With DFT-r2SCAN, we obtain for Li4FeSbPo2O12 [P1] an avg. Bader vol. (Li) of 3.0 Å^3, an avg. Bader vol. (Fe) of 7.5 Å^3, an avg. Bader vol. (Sb) of 9.0 Å^3, an avg. Bader vol. (Po) of 12.1 Å^3 and an avg. Bader vol. (O) of 13.5 Å^3.

With r2SCAN+rVV10, we obtain for HgGeSe [Pmn21] an avg. Bader vol. (Hg) of 31.2 Å^3, an avg. Bader vol. (Ge) of 19.8 Å^3 and an avg. Bader vol. (Se) of 27.9 Å^3.

Calculations on Ca2Ag3GaSn4 intermetallic [P-4m2] with DFT-r2SCAN yield an avg. Bader vol. (Ca) of 16.1 Å^3, an avg. Bader vol. (Ag) of 24.8 Å^3, an avg. Bader vol. (Ga) of 21.1 Å^3 and an avg. Bader vol. (Sn) of 28.6 Å^3.

Calculations on Au5Sn [Cmmm] with DFT-r2SCAN yield an avg. Bader vol. (Au) of 18.8 Å^3 and an avg. Bader vol. (Sn) of 16.9 Å^3.

Calculations on Tb12Os5C15 [P-62m] with DFT-r2SCAN yield an avg. Bader vol. (Tb) of 16.2 Å^3, an avg. Bader vol. (Os) of 21.9 Å^3 and an avg. Bader vol. (C) of 13.6 Å^3.

With DFT-r2SCAN, we obtain for CaCu3Al2 intermetallic [Cmcm] an avg. Bader vol. (Ca) of 14.8 Å^3, an avg. Bader vol. (Cu) of 22.2 Å^3 and an avg. Bader vol. (Al) of 10.3 Å^3.

Calculations on Mn4Nb2O9 (manganese niobium oxide) [Cc] with r2SCAN+U yield an avg. Bader vol. (Mn) of 10.1 Å^3, an avg. Bader vol. (Nb) of 9.2 Å^3 and an avg. Bader vol. (O) of 12.9 Å^3.

With DFT-r2SCAN, we obtain for RuCu5Zn6 intermetallic [Immm] an avg. Bader vol. (Ru) of 16.9 Å^3, an avg. Bader vol. (Cu) of 12.6 Å^3 and an avg. Bader vol. (Zn) of 12.0 Å^3.

With DFT-r2SCAN, we obtain for Ca7TiN6 [Ibam] an avg. Bader vol. (Ca) of 13.7 Å^3, an avg. Bader vol. (Ti) of 8.7 Å^3 and an avg. Bader vol. (N) of 20.8 Å^3.

With r2SCAN+U, we obtain for Na2Cr(AsO4)(CO3) [P21/m] an avg. Bader vol. (Na) of 8.7 Å^3, an avg. Bader vol. (Cr) of 8.1 Å^3, an avg. Bader vol. (C) of 3.4 Å^3, an avg. Bader vol. (As) of 7.7 Å^3 and an avg. Bader vol. (O) of 16.3 Å^3.

Calculations on Ca2Ni3CuGe4 (calcium nickel copper germanide) [P-4m2] with DFT-r2SCAN yield an avg. Bader vol. (Ca) of 13.1 Å^3, an avg. Bader vol. (Ni) of 15.4 Å^3, an avg. Bader vol. (Cu) of 14.8 Å^3 and an avg. Bader vol. (Ge) of 19.1 Å^3.

With DFT-r2SCAN, we obtain for Y2PdIn intermetallic [P4/mmm] an avg. Bader vol. (Y) of 16.9 Å^3, an avg. Bader vol. (Pd) of 28.6 Å^3 and an avg. Bader vol. (In) of 33.9 Å^3.

With DFT-r2SCAN, we obtain for MgCuSi (magnesium copper silicide) [C2/m] an avg. Bader vol. (Mg) of 6.0 Å^3, an avg. Bader vol. (Cu) of 18.4 Å^3 and an avg. Bader vol. (Si) of 21.5 Å^3.

With DFT-r2SCAN, we obtain for Ti3FeRh4 intermetallic [C2/m] an avg. Bader vol. (Ti) of 9.2 Å^3, an avg. Bader vol. (Fe) of 11.8 Å^3 and an avg. Bader vol. (Rh) of 18.7 Å^3.

With r2SCAN+rVV10, we obtain for Li2CeSnCl8 (lithium cerium tin chloride) [P-1] an avg. Bader vol. (Li) of 3.7 Å^3, an avg. Bader vol. (Ce) of 17.9 Å^3, an avg. Bader vol. (Sn) of 21.5 Å^3 and an avg. Bader vol. (Cl) of 33.9 Å^3.

With DFT-r2SCAN, we obtain for Ac2AgIn3 intermetallic [Cm] an avg. Bader vol. (Ac) of 29.2 Å^3, an avg. Bader vol. (Ag) of 27.3 Å^3 and an avg. Bader vol. (In) of 30.5 Å^3.

With DFT-r2SCAN, we obtain for Na3Ca2PaO6 (sodium calcium protactinium oxide) [C2/m] an avg. Bader vol. (Na) of 8.6 Å^3, an avg. Bader vol. (Ca) of 11.7 Å^3, an avg. Bader vol. (Pa) of 15.8 Å^3 and an avg. Bader vol. (O) of 17.1 Å^3.

Calculations on CsV2SbO8 [P-3] with DFT-r2SCAN yield an avg. Bader vol. (Cs) of 35.8 Å^3, an avg. Bader vol. (V) of 7.8 Å^3, an avg. Bader vol. (Sb) of 8.7 Å^3 and an avg. Bader vol. (O) of 17.4 Å^3.

Calculations on LaTaRu2 intermetallic [P4/mmm] with DFT-r2SCAN yield an avg. Bader vol. (La) of 20.4 Å^3, an avg. Bader vol. (Ta) of 13.3 Å^3 and an avg. Bader vol. (Ru) of 20.5 Å^3.

Calculations on BaAgBiSe3 (barium silver bismuth selenide) [P21/m] with r2SCAN+rVV10 yield an avg. Bader vol. (Ag) of 19.8 Å^3, an avg. Bader vol. (Ba) of 27.5 Å^3, an avg. Bader vol. (Bi) of 23.0 Å^3 and an avg. Bader vol. (Se) of 33.7 Å^3.

With r2SCAN+rVV10, we obtain for C8H20N22O6 [P-1] an avg. Bader vol. (C) of 6.3 Å^3, an avg. Bader vol. (H) of 3.4 Å^3, an avg. Bader vol. (O) of 15.4 Å^3 and an avg. Bader vol. (N) of 12.5 Å^3.

Calculations on ordered CuGe0.5Si0.5Te2 [Fmm2] with r2SCAN+rVV10 yield an avg. Bader vol. (Cu) of 17.2 Å^3, an avg. Bader vol. (Ge) of 23.5 Å^3, an avg. Bader vol. (Si) of 17.0 Å^3 and an avg. Bader vol. (Te) of 35.4 Å^3.

With r2SCAN+rVV10, we obtain for LaAs3S6 [P21/m] an avg. Bader vol. (La) of 19.6 Å^3, an avg. Bader vol. (As) of 17.9 Å^3 and an avg. Bader vol. (S) of 26.5 Å^3.

Calculations on Y4GaTe2S [P2/m] with r2SCAN+rVV10 yield an avg. Bader vol. (Y) of 16.7 Å^3, an avg. Bader vol. (Ga) of 34.4 Å^3, an avg. Bader vol. (Te) of 39.5 Å^3 and an avg. Bader vol. (S) of 29.5 Å^3.

Calculations on AgCl2 (silver chloride) [C2/m] with r2SCAN+rVV10 yield an avg. Bader vol. (Ag) of 17.1 Å^3 and an avg. Bader vol. (Cl) of 27.3 Å^3.

With r2SCAN+rVV10, we obtain for EuCdBi2 intermetallic [I4/mmm] an avg. Bader vol. (Eu) of 21.7 Å^3, an avg. Bader vol. (Cd) of 23.5 Å^3 and an avg. Bader vol. (Bi) of 35.7 Å^3.

With DFT-r2SCAN, we obtain for Ni4IrPt5 intermetallic [P4/mmm] an avg. Bader vol. (Ni) of 9.9 Å^3, an avg. Bader vol. (Ir) of 14.6 Å^3 and an avg. Bader vol. (Pt) of 16.1 Å^3.

Calculations on Ti3Al5 [Pmmm] with DFT-r2SCAN yield an avg. Bader vol. (Ti) of 12.7 Å^3 and an avg. Bader vol. (Al) of 17.7 Å^3.

Calculations on ordered CeI0.5Cl2.5 [Pm] with r2SCAN+U yield an avg. Bader vol. (Ce) of 19.6 Å^3, an avg. Bader vol. (I) of 42.1 Å^3 and an avg. Bader vol. (Cl) of 27.9 Å^3.

Calculations on SrMg5Pd2 intermetallic [Immm] with DFT-r2SCAN yield an avg. Bader vol. (Sr) of 22.0 Å^3, an avg. Bader vol. (Mg) of 11.7 Å^3 and an avg. Bader vol. (Pd) of 51.4 Å^3.

With DFT-r2SCAN, we obtain for ScCoRh2Ga4 [R-3m] an avg. Bader vol. (Sc) of 11.8 Å^3, an avg. Bader vol. (Co) of 11.8 Å^3, an avg. Bader vol. (Rh) of 19.2 Å^3 and an avg. Bader vol. (Ga) of 14.3 Å^3.

Calculations on La2NiIr4Ga3 intermetallic [P-4m2] with DFT-r2SCAN yield an avg. Bader vol. (La) of 20.3 Å^3, an avg. Bader vol. (Ni) of 13.4 Å^3, an avg. Bader vol. (Ir) of 22.9 Å^3 and an avg. Bader vol. (Ga) of 13.1 Å^3.